Simulation summary

Calculations on TiBiFe2O6 [#146] with PET-OMat-S (machine-learned potential) (remark: not the ground state) yield a volume of the unit cell (hexagonal axes) of 364.6 Å³ and a number of atoms in the cell of 30.
With r²SCANh, we obtain for PbMg$_{23}$Zn$_{8}$S$_{32}$ (lead magnesium zinc sulfide) [P-42m, #111] a volume of the unit cell (Z = 1) of 1418 Å³ and a volume per atom of 22.16 Å³.
With r²SCAN+rVV10, we obtain for In2S3 [C2/m] a volume of the unit cell of 506.4 Å³, a number of formula units Z of 4 and a volume per atom of 25.32 Å³.
With PET-MAD-S 1.6 (machine-learned potential), we obtain for VTa$_{2}$NbC$_{4}$ (vanadium tantalum niobium carbide) [R3m, #160] a volume of the unit cell (hexagonal axes) of 255.1 Å³ and a number of atoms in the cell of 24.
Calculations on Hg1 Se1 Te1 Zn1 [R3m, #160] with Stillinger-Weber (force field) yield a volume of the unit cell (hexagonal axes, 12 atoms) of 332.3 Å³.
With CHGNet 0.3.0 (machine-learned potential), we obtain for CO2 [P3121] a volume of the unit cell of 66.49 Å³ and a number of atoms in the cell of 9.
With GGA-PBEsol, we obtain for O5 P1 V1 [C2/c, #15] a volume of the unit cell (Z = 4) of 317.9 Å³ and a volume per atom of 11.35 Å³.
With r²SCAN+rVV10, we obtain for Ba$_{8}$AuSb$_{5}$ (barium gold antimonide) [I-4, #82] a volume of the unit cell of 1126 Å³ and a number of formula units Z of 2.